Computed values

* Sn6Te3Se2 (space group #12): r2SCAN (remark: doubtful: the cell and its end members may not have kept one structure) E_mix (ref. Sn6Se5 and Sn6Te5, both C2/m) -8.691 meV atom⁻¹
* Cu75La25 glass (at.%): r2SCAN (remark: a learned potential made the glass) ρKG(300 K) 131 uOhm cm
* KHgInCl6 (space group #163): r²SCAN+rVV10 Vzz(K) -0.42 ×10²¹ V/m², EFG asymmetry parameter η at the K site 0.00, abs(CQ) for K 0.609 MHz, highest ν_NQR(K) 0.304 MHz, Vzz(In) -0.38 ×10²¹ V/m², EFG asymmetry parameter η at the In site 0.00
* Sc3Bi2AgSe8 (space group #160): WC calculated VBM–CBM gap 1.2 eV
* NbO2 (space group #88): r2SCAN αe 0.738, electron polaron binding energy 46 meV, e⁻ polaron eff. mass 0.88 m_e, average ħω_LO 62 meV
* AgBi3O2(PO4)2 (space group #1): r2SCAN C45 8.9 GPa, C46 -0.9 GPa, C56 9.0 GPa
* GaB3As3Sb (space group #156): PET-OMAD-S (machine-learned potential) (remark: without LO-TO splitting) maximum zone-center phonon frequency (no LO-TO splitting) 643 cm-1
* BaYCuSi3 (space group Fmmm): r2SCAN imaginary part of the interband dielectric function at 0.5 eV 21, imaginary part of the interband dielectric function at 0.75 eV 12, imaginary part of the interband dielectric function at 1 eV 9.4, imaginary part of the interband dielectric function at 1.25 eV 16, imaginary part of the interband dielectric function at 1.5 eV 17, imaginary part of the interband dielectric function at 2 eV 15
* CrMnIr4Ga2 (space group #123): r2SCAN Vzz(Cr) 1.55 ×10²¹ V/m², abs(CQ) for Cr 5.61 MHz, highest ν_NQR(Cr) 2.82 MHz, Vzz(Mn) 0.07 ×10²¹ V/m²
* film of W5Si3 (110) on RuB2 (001): r²SCAN+rVV10 work of separation 4.81 J m⁻², d_min (film–substrate) 2.22 angstrom, contact potential difference V_CPD 1.10 eV
* Nb4Cr2Ga3C3 (space group C2/c): r2SCAN average volume of niobium atoms by Bader partitioning 13.4 Å3, average volume of chromium atoms by Bader partitioning 10.4 Å3, average volume of gallium atoms by Bader partitioning 18.6 Å3, average volume of carbon atoms by Bader partitioning 11.0 Å3
* MnPtAl (space group #194): vdW-DF-cx net magnetic moment μ 1.1 Bohr magnetons per atom
* Sr20Ti20O60 glass (at.%), missing strontium atom (VSr), mean value for the sites sampled: HSE06 (remark: this method missed its lab check; a learned potential made the glass) Et − EV, vertical transition -1 → -2 3.28 eV, vertical transition level (-1 → -2), depth below the conduction band minimum 1.53 eV
* Tl4PbSe3 (space group #130): r²SCAN+rVV10 E_hull 0.0 meV atom⁻¹, cohesive energy of the solid 3.07 eV per atom, ρ 9.10 g/cm3, formation enthalpy with spin-orbit coupling -0.412 eV per atom [experiment: density = 9.067 g/cm³ (tetragonal, calculated from lattice parameters, X-ray)]
* PrCoAl4 (space group Pmma): r²SCAN + spin-orbit coupling (remark: The undoped crystal's own electrons and holes change the coefficient by 10 μV/K or more up to 10²¹ per cm³ at 300 K, up to 10²¹ at 600 K and up to 10²¹ at 900 K, and the second set's often at heavier doping and lower temperature too. Those values, of which some even have their sign reversed, hang on the overlap, and on giving electrons and holes the same relaxation time. In the DFT code and without spin-orbit coupling, HSE06 gives these bands no gap) undoped Seebeck coefficient at room temperature -8 uV/K, undoped Seebeck coefficient at 600 K -10 uV/K, undoped Seebeck coefficient at 900 K -6 uV/K
* Cd2PaVO6 (space group #146): r2SCAN ΔHf -2.5 eV per atom
* Mn2GeSe4 (space group Cmmm), on the lattice of Mn2SnSe4: AM05 net magnetic moment μ 0.0 Bohr magnetons per atom
* ReTcS4 (space group #2): r²SCAN+rVV10 ΔHf -0.7 eV per atom
* CaYAlO4 (space group I4mm): r2SCAN wavenumber of the most intense Raman band 552 cm-1, integrated intensity of the strongest Raman line as a percentage of the total 33, Raman efficiency dS/dΩ of the most intense line 25 ×10⁻⁹ per cm per sr, sum of the scattering efficiencies of all Raman lines 76 ×10⁻⁹ per cm per sr, average electronic dielectric constant 3.82
* Ba3CaPd2 (space group C2/m): r²SCAN+rVV10 rigidity modulus 6.4 GPa, elastic modulus (E) 16.9 GPa, lateral contraction ratio ν 0.31, ρ 4.47 g/cm3, modulus of hydrostatic compression 13.6 GPa, Ranganathan–Ostoja-Starzewski anisotropy index 1.0
* C6H9N5Pd (space group #2): r²SCAN+rVV10 electron band mass 6.30 m_e
* RbAuS2 (space group #127): BEEF-vdW minimum optical phonon frequency ω_min at the Γ point (imaginary modes negative) 25.58 cm-1
* Zr6AgSn (space group #200): PET-OMAD-S (machine-learned potential) ΔHf -0.2 eV per atom
* Ta2BeP (space group #11): r2SCAN density of states at the Fermi level with spin-orbit coupling 0.42 per eV per atom, E_coh (SOC) 6.26 eV per atom